With LDA, we obtain for HgMgSeTe in P4/mmm a volume of the conventional unit cell (4 atoms) of 96.53 Å³.
Calculations on Nb2TaAl in P4/mmm with r2SCAN yield a unit cell volume of 69.60 Å³ and a number of atoms in the cell of 4.
With PBEsol, we obtain for tetragonal TmNi₂B₂C in I4/mmm a unit cell volume (Z = 2) of 124.1 Å³.
Calculations on Ni$_{7}$Al$_{2}$Sn$_{2}$ in P$\bar{6}$m2 with PBEsol yield a unit cell volume of 144.0 Å³ and a number of atoms in the cell of 11.
Calculations on TaO (tantalum(II) oxide) in Fm$\bar{3}$m with r2SCAN yield a unit cell volume of 89.50 Å³ and a number of formula units Z of 4.
With PBEsol, we obtain for RuAl$_{2}$Mo$_{2}$C$_{5}$ in R3m a cell volume V (hexagonal axes, 30 atoms) of 295.7 Å³.
With r2SCAN, we obtain for Ag$_{3}$NbO$_{4}$ in C2/c a unit cell volume of 493.4 Å³ and a number of atoms in the cell of 32.
Calculations on Y$_{2}$NiBi$_{4}$ in P$\bar{4}$m2 with r²SCAN+rVV10 yield a unit-cell volume of 186.7 Å³ and a number of atoms in the cell of 7.
With r²SCAN+rVV10, we obtain for LaMg2MnGaP4 in Pnma a unit cell volume (Z = 4) of 799.2 Å³.
Calculations on tetragonal SrZrO3 in I4/mcm with PBEsol yield a volume of the conventional unit cell (20 atoms) of 274.9 Å³.
With r2SCAN, we obtain for Rb$_{3}$NaCr$_{2}$O$_{8}$ in P$\bar{3}$m1 a unit cell volume of 238.1 Å³, a number of formula units Z of 1 and a volume per atom of 17.01 Å³.
Calculations on Ga2Si2O7 in C2/m with TM yield a unit cell volume of 230.8 Å³, a number of formula units Z of 2 and a volume per atom of 10.49 Å³.
With PBEsol, we obtain for HfNb$_{4}$ in Fmmm a unit cell volume (20 atoms) of 364.2 Å³ and a volume per atom of 18.21 Å³.
With PBEsol, we obtain for Ca$_{2}$ScIn$_{3}$O$_{8}$ in Cm a unit cell volume (28 atoms) of 345.9 Å³ and a volume per atom of 12.35 Å³.
With GFN1-xTB (tight binding), we obtain for diamond-cubic germanium a conventional cell volume (8 atoms) of 195.5 Å³.
Calculations on K$_{2}$TlUBr$_{8}$ in P2/m with r²SCAN+U yield a unit cell volume (12 atoms) of 471.7 Å³.
Calculations on GeO$_{2}$ (germanium oxide) in P6$_{3}$22 with PBE yield a unit cell volume (Z = 4) of 219.7 Å³.
Calculations on CaSbS$_{2}$Br in Pnma with r²SCAN+rVV10 yield a cell volume (Z = 4) of 529.0 Å³.
With BEEF-vdW, we obtain for AgGaSn in Fmmm a volume of the conventional unit cell of 551.6 Å³ and a number of atoms in the cell of 24.
Calculations on TiCoBi in F$\bar{4}$3m with r²SCAN+rVV10 yield a volume of the unit cell (12 atoms) of 212.4 Å³.
With PBE, we obtain for SnO2 in P3121 a volume of the conventional unit cell (9 atoms) of 153.6 Å³ and a volume per atom of 17.06 Å³.
Calculations on Y$_{2}$MoO$_{6}$ in I$\bar{4}$2m with PBEsol yield a volume of the unit cell (18 atoms) of 251.7 Å³.
With PBEsol, we obtain for SrMoWS$_{6}$ in C2/c a volume of the conventional unit cell of 825.4 Å³ and a number of atoms in the cell of 36.
Calculations on AlTe (aluminium monotelluride) in C2/m with HSE06+D3 yield a unit cell volume (24 atoms) of 702.2 Å³.